Computed values

Compound, Space group, Theory, Result
BiAcK2Te4, P2/m, r²SCAN+rVV10, E_form -1.2 eV per atom
Pt7Sm3Sb4, C2/m, DFT-r2SCAN, "unscreened free-electron (Drude) plasma energy 3.21 eV; minimum principal-axis bare plasma energy ħω_p,min 2.31 eV; lowest bulk plasmon energy 13.60 eV; solar absorptance of an opaque sample 47 %; T_vis of a 10 nm film 24 %; hyperbolic bandwidth 0.00 eV"
HgMgSi2As4, I-4, AFQMC on cohesion (with the RPA's size correction), auxiliary-field QMC cohesive energy E_coh 3.151 eV per atom; relative correlation contribution to the cohesive energy 52 %
Ca4ScZn5, P4/mmm, DFT-r2SCAN, elastic constant C11 65.4 GPa; elastic constant C12 33.3 GPa; elastic constant C13 30.3 GPa; elastic constant C33 66.0 GPa; elastic constant C44 38.3 GPa; elastic constant C66 41.3 GPa